DFT results

We ran HSE06 + SOC on CaLaON (P4/mmm, #123) and found that its intrinsic conductivity per unit relaxation time (σ/τ) at T = 600 K is 0.00068 ×10¹⁸ per Ω m s and its intrinsic conductivity per unit relaxation time (σ/τ) at T = 900 K is 0.024 ×10¹⁸ per Ω m s.

We ran r²SCAN+U on CsNiO2F (Cmcm, #63) and found that its K0 is 33 GPa.

We ran DFT (r2SCAN) on Ti4CrN4 (I4/m, #87) (+2.4% biaxial strain in the (001) plane) and found that its cell volume per atom is 10.6 Å^3/atom.

When CuGa3O5 (P-6m2, #187) (no spin) is calculated with DFT (r2SCAN), the calculated density is 6.10 g/cc and the cohesive energy is 4.72 eV/atom.